K2Zr(BO3)2 (R-3m), Nd_K by r2SCAN with HSE06 band edges (remark: further charges may be stable) -> 0–0 transition energy for hole capture starting from charge state +1 4.31 eV, relaxation energy for hole capture in charge state +1 1.05 eV, ⟨ħω⟩ (h⁺ capture, initial q = +1) 77 meV, lower limit on the Huang–Rhys factor for hole capture by a center of charge +1 13.8, classical barrier for nonradiative hole capture in charge state +1 2.52 eV, photoluminescence peak energy for radiative recombination of a valence-band hole with the defect in charge state +1 3.26 eV
InxGa1−xAs (x = 0.8125)/In0.1875Al0.125Ga0.6875Sb heterojunction, coherently strained to (110)-oriented InAs by HSE06 with spin–orbit coupling -> conduction-band edge of In0.1875Al0.125Ga0.6875Sb above that of In0.8125Ga0.1875As 1.064 eV, valence-band edge of In0.8125Ga0.1875As above that of In0.1875Al0.125Ga0.6875Sb -0.630 eV, theoretical bandgap of In0.8125Ga0.1875As 0.213 eV, theoretical bandgap of In0.1875Al0.125Ga0.6875Sb 0.647 eV
Ti2Mo2N3 (C2/m) by DFT-PBEsol -> bulk resistivity at room temperature 81 uOhm cm
Fe2Ir (C2/m) by DFT-r2SCAN -> lattice constant a 9.362 Å, b-axis lattice constant 2.888 Å, c-axis length 6.034 Å, calculated density 13.07 g cm⁻³, average nearest-neighbor distance 2.520 Å, β (conventional cell) 108.8 °
LaNiSi (I41md) by the RPA on the bulk modulus (on r2SCAN's orbitals) -> random phase approximation (RPA) bulk modulus B 101 GPa
La2NiAu3Al4 (P-4m2) by DFT-r2SCAN -> enthalpy of formation -0.7 eV/atom
MgHfZn6 (Amm2) by DFT-r2SCAN -> reflectance at a wavelength of 450 nm 61 %, reflectance at a wavelength of 550 nm 62 %, reflectance at a wavelength of 633 nm 61 %, reflectance at a wavelength of 650 nm 60 %
BaGeSi3O9 (P-6c2), H_i, in the growth that favours it most by r2SCAN with HSE06 band edges -> E_f(q = +1, EF = E_VBM) -1.78 eV, E_f(q = 0, EF = E_VBM) 3.32 eV, E_f(q = -1, EF = E_VBM) 6.74 eV
Ca8AlSn2 (Immm) by DFT-r2SCAN -> theoretical E_gap with SO coupling 0.00 eV
Pnma SrCaSn(001) on P63/mmc WSe2(0001) by r2SCAN+rVV10 with HSE06 band edges -> valence-band edge of SrCaSn above that of WSe2 1.04 eV, conduction-band edge of SrCaSn above that of WSe2 0.24 eV
C8H7Co2O6P (Cc) by r2SCAN+rVV10 -> average QTAIM atomic volume of Co 9.2 Å³, average QTAIM atomic volume of H 5.8 Å³, average QTAIM atomic volume of C 10.1 Å³, average QTAIM atomic volume of P 3.5 Å³, average QTAIM atomic volume of O 13.9 Å³
Y4FeZn3 (P4/mmm) by PBEsol+SOC -> D(E) averaged from about 0.2 eV below to about 0.2 eV above EF 1.133 states/eV per atom, max. atomic spin moment ms 1.561 μB, largest absolute orbital contribution to an atom's magnetic moment 0.063 μB
ZnGa4As4S (R3m), at 600 K by DFT-r2SCAN -> phonon frequency at which cumulative κ_lat reaches 50% of the total 49 cm⁻¹, phonon frequency at which cumulative κ_lat reaches 90% of the total 111 cm⁻¹
Ba3Al2Sn4 (C2/m) by DFT-r2SCAN -> K0 38 GPa
Zn3TeO6 (C2/c) by DFT-r2SCAN -> K0 137 GPa
sodium hexahydroxyplatinate (P-3) by r2SCAN+rVV10 shifted to the HSE06 gap -> absorption threshold for vertical transitions at α = 1 μm⁻¹ 4.91 eV, theoretical absorption onset relative to the band gap 0.42 eV, absorption threshold for vertical transitions at α = 10 μm⁻¹ 5.13 eV, optical absorption coefficient for vertical transitions at a wavelength of 589 nm 0.00 per μm, maximum theoretical PV efficiency for a 0.5-micrometer-thick absorber (direct absorption only) 0.0 %
a-Zn-Ga-Al-O (cation ratio Zn:Ga:Al = 78:12:10) by r2SCAN+rVV10 (remark: a learned potential made the glass) -> ε∞ 3.85, static dielectric constant 12.4
BaMgIrSi (P4/nmm) by DFT-r2SCAN -> magnitude of the Mg quadrupole coupling constant 2.55 MHz, max. NQR freq. (Mg) 0.764 MHz, EFG Vzz (Si) -0.59 ×10²¹ V/m², quadrupole asymmetry parameter for silicon 0.00
K2PtS2 (Immm) by DFT-r2SCAN (remark: without LO-TO splitting) -> maximum zone-center phonon frequency (no LO-TO splitting) 351 cm⁻¹
AgV3O8 (C2/m) by DFT-HSE06 -> theoretical band gap Eg 1.2 eV
3R-molybdenum sulfide selenide by r2SCAN and r2SCAN+rVV10 (remark: signs depend on the cell's orientation) -> ionic part of the EO coefficient r33 -0.39 pm/V, ionic part of the EO coefficient r22 0.12 pm/V, ionic part of the EO coefficient r13 -0.06 pm/V, ionic part of the EO coefficient r51 -0.05 pm/V
ZnSnTe2 (R3m), temperature: 600, bands: hse06, carriers: holes, doping: 19 by perturbation theory (r2SCAN) -> clamped-ion permittivity ε∞ used for AMSET transport calculations 11.3
Mn3NiAs4 (P2/m) by DFT-r2SCAN -> Mn 3d partial density of states at the Fermi level per eV per Mn atom 0.61, Ni 3d partial density of states at the Fermi level per eV per Ni atom 0.84, As 4s partial density of states at the Fermi level per eV per As atom 0.056, As 4p partial density of states at the Fermi level per eV per As atom 0.40
CrMn2Si6 (C222) by r2SCAN shifted to the HSE06 gap -> theoretical absorption onset relative to the band gap 0.01 eV, absorption threshold for vertical transitions at α = 10 μm⁻¹ 0.48 eV, optical absorption coefficient for vertical transitions at a wavelength of 589 nm 38 per μm, maximum theoretical PV efficiency for a 0.5-micrometer-thick absorber (direct absorption only) 5.7 %